Simulation summary

| formula | symmetry | system | theory | remark | result |
|---|---|---|---|---|---|
| trigonal GST-147 | - | N$_\text{i}$ center | a hydrogen-like model (on r²SCAN+rVV10's band mass) | a hydrogen-like estimate | acceptor level above the VBM 0.00 eV |
| GeAs4Te7 | P-3m1 | Pb on Te's site | r²SCAN+rVV10, against HSE06's band edges | - | acceptor level above the VBM 0.19 eV; deepest defect energy level (above the VBM or below the CBM, whichever is closer) 0.19 eV |